CuPt2Ti in I4/mmm, No. 139 was studied in r2SCAN, where its volume of the unit cell (8 atoms) equals 114.2 Å³ and its volume per atom equals 14.27 Å³. Ta3NbAs4O4 in P1 was studied in MACE-MPA-0 (machine-learned potential), where its volume of the unit cell (12 atoms) equals 192.1 Å³ and its volume per atom equals 16.01 Å³. Within PBEsol, In2AlP3 in Cmcm is found to have a volume of the unit cell of 455.9 Å³ and a number of formula units Z of 4. Within r2SCAN, PdNi3 in I4/mmm, No. 139 is found to have a volume of the unit cell (8 atoms) of 93.92 Å³.